Computed values

Pt2TiHfCa (I-4m2)
functional: SCAN+rVV10
unit cell volume: 207.1 Å³
number of formula units Z: 2
volume per atom: 20.71 Å³

antiperovskite SnSr3O
functional: PBE
cell volume (Z = 1): 139.0 Å³